First-principles data

With DFT (r2SCAN), we obtain for RuV(BO₃)₂ (space group R3̄, #148) a volume of the unit cell (hexagonal axes) of 271.5 Å³ and a number of atoms in the cell of 30.
With DFT (r2SCAN), we obtain for Ti₂Ni (space group I4/mcm, #140) a volume of the unit cell (12 atoms) of 176.5 Å³.
Calculations on Mo₅NiP₂ (space group Pmmn, #59) with r²SCAN+rVV10 yield a volume of the unit cell of 225.4 Å³, a number of atoms in the cell of 16 and a volume per atom of 14.09 Å³.
Calculations on La₂Rh₂SiGeN₂ (space group Imma, #74) with MACE-MPA-0 (machine-learned potential) yield a volume of the unit cell of 543.6 Å³ and a number of formula units Z of 4.
With OFR2, we obtain for RbYbSe₂ (space group R3̄m, #166) a volume of the unit cell (hexagonal axes) of 343.7 Å³, a number of formula units Z of 3 and a volume per atom of 28.64 Å³.
Calculations on Mg3Pt8Te11 (space group P-3) with DFT (r2SCAN) yield a volume of the unit cell of 1230 Å³ and a number of formula units Z of 2.
Calculations on LiY2OsO6 (space group P21/c) with DFT (r2SCAN) yield a volume of the unit cell of 227.8 Å³ and a number of atoms in the cell of 20.
Calculations on AgPbSeI (space group P3m1, #156) with DFT (r2SCAN) yield a volume of the unit cell of 128.7 Å³, a number of formula units Z of 1 and a volume per atom of 32.17 Å³.
With DFT (r2SCAN), we obtain for LiAu₅ (space group F4̄3m, #216) a volume of the unit cell of 454.4 Å³, a number of atoms in the cell of 24 and a volume per atom of 18.93 Å³.
With DFT (PBEsol), we obtain for Nb₃Mo₃Al₂ (space group Pmm2, #25) a volume of the unit cell (8 atoms) of 127.0 Å³.
Calculations on Be3Cd2Zn2Te7 (space group R3m) with DFT (PBEsol) yield a volume of the unit cell (hexagonal axes) of 1136 Å³ and a number of formula units Z of 3.
With DFT (r2SCAN), we obtain for Mg₃Al₂S₆ (space group R3, #146) a volume of the unit cell (hexagonal axes, Z = 3) of 756.6 Å³.
Calculations on PdAgZnAl (space group P4₂/mmc, #131) with MACE-MPA-0 (machine-learned potential) yield a volume of the unit cell of 122.2 Å³ and a number of formula units Z of 2.
With MACE-MPA-0 (machine-learned potential), we obtain for B20 RhSn a volume of the unit cell (8 atoms) of 139.3 Å³ and a volume per atom of 17.41 Å³.
With DFT (PBEsol), we obtain for Pt₅S₅O₃ (space group Cm, #8) a volume of the unit cell (26 atoms) of 445.9 Å³.
Calculations on In4As3P (space group Cm) with DFT (r2SCAN) yield a volume of the unit cell of 444.5 Å³ and a number of atoms in the cell of 16.
With PET-OMAD-S (machine-learned potential), we obtain for In₃B₂As₅ (space group Imm2, #44) a volume of the unit cell of 428.5 Å³ and a number of formula units Z of 2.
Calculations on Ti₄C₅ (space group I4/m, #87) with PET-OMAD-S (machine-learned potential) yield a volume of the unit cell (Z = 2) of 194.5 Å³ and a volume per atom of 10.80 Å³.
With PET-OMat-S (machine-learned potential), we obtain for YC6 (space group R-3m) a volume of the unit cell (hexagonal axes, 21 atoms) of 216.2 Å³ and a volume per atom of 10.30 Å³.
Calculations on cubic Na₃PS₄ with MACE-MPA-0+D3(BJ) (machine-learned potential) yield a volume of the unit cell (Z = 2) of 325.2 Å³.
Calculations on RaBaReO₄ (space group P4/nmm, #129) with DFT (r2SCAN) yield a volume of the unit cell (Z = 2) of 224.6 Å³.
With DFT (r2SCAN), we obtain for LuHS (space group P-6m2) a volume of the unit cell (3 atoms) of 41.97 Å³.
With HSEsol, we obtain for MgZn4Te5 (space group P3m1) a volume of the unit cell (20 atoms) of 579.2 Å³ and a volume per atom of 28.96 Å³.
Calculations on InAlTe₂ (space group C2/m, #12) with HSEsol yield a volume of the unit cell (8 atoms) of 220.9 Å³.